Computed values

PrNdZn2Sb2O2 in P4mm
functional: r2SCAN shifted to the HSE06 gap
remark: 4f levels left out
calculated absorption onset energy minus bandgap: 1.83 eV
optical absorption edge at 10 μm⁻¹ (direct transitions only): 2.75 eV
coefficient of direct absorption for 589 nm light: 0.21 per μm
ideal solar cell efficiency for a 0.5 μm thick absorber with direct absorption only: 3.6 %

Cu3Au8Al2 in Cmmm
functional: DFT-r2SCAN
real part of the dielectric constant at a wavelength of 633 nm: -18
ε″(633 nm): 6.0

AuZn5Ga2 in Cm
functional: DFT-r2SCAN
real part of the dielectric constant at a wavelength of 633 nm: -13
ε″(633 nm): 26

RbFeSe2 in I-4m2
functional: SevenNet-0 (machine-learned potential)
remark: not the ground state
average volume per atom: 28.8 Å^3/atom